Computed values

With r²SCAN, we obtain for TaPd2Cu (I4/mmm) a cell volume per atom of 15 Å^3/atom.
Calculations on Co$_{4}$Pd$_{3}$ intermetallic (R-3m, No. 166) with r²SCAN yield an electronic density of states near the Fermi level (within about 0.2 eV) of 0.871 states/eV per atom, a spin polarization around the Fermi energy of -66.37 % and a largest atomic spin magnetic moment of 2.078 μ_B.
With r²SCAN, we obtain for the calcium yttrium scandium selenide CaYSc$_{2}$Se$_{4}$ (P2/m, No. 10) an unscreened Drude plasma frequency ħω_p of 4.40 eV, a lowest principal unscreened plasma frequency of 4.18 eV, an energy of the lowest plasmon mode of 2.24 eV, a width of the transparency window above the plasmon of 0.00 eV, a quasi-static Q$_{LSPR}$ (−ε$_{1}$/ε$_{2}$) at 633 nm of 0.77 and an opaque-surface solar absorptance α$_{sol}$ of 46 %.
With r2SCAN+rVV10, we obtain for CaLa2In3Te6 (C2/m) a per-atom electron population of the occupied Te(5s) states of 1.7, a centre of gravity of the occupied Te 5s states with respect to the Fermi energy of -10.71 eV, a per-atom electron population of the occupied Te(5p) states of 4.6 and a centre of gravity of the occupied Te 5p states with respect to the Fermi energy of -2.24 eV.